First-principles data

Ti2TaGe3 in Cmmm by PET-MAD-S 1.6 (machine-learned potential) → incompressibility 130 GPa
Rh5CrTi6 in Cmmm by DFT (r2SCAN) → 300 K resistivity of 8-nm-wide square nanowires from r2SCAN, corrected for spin-orbit interaction where applicable 43.7 micro-ohm cm, Drude relaxation time at room temperature (r2SCAN, with any spin-orbit correction) 6.1 fs, electrical resistivity due to phonon scattering at 77 K in the Ziman approximation, using r2SCAN with any correction for spin-orbit interaction 8.07 micro-ohm cm, plasma frequency ωp (r²SCAN, with any spin-orbit correction) 4.03 eV, phonon-limited TCR at room temperature (r2SCAN, including any SOC correction) 0.361 % per K, ratio of the largest to the smallest principal resistivity 1.77
Hg3MgSe2Te2 in Pmm2, Al_Hg defect (next to 2 Se and 2 Te), 1 in 12 by r²SCAN+D4+SOC (remark: doubtful: it includes the strain energy of another functional's geometry) → substitution energy -0.5 eV
Sr6N3H2I in P-3m1 by DFT (r2SCAN) → electron effective mass in the ab plane 0.81 m₀, c-axis electron effective mass 1.6 m₀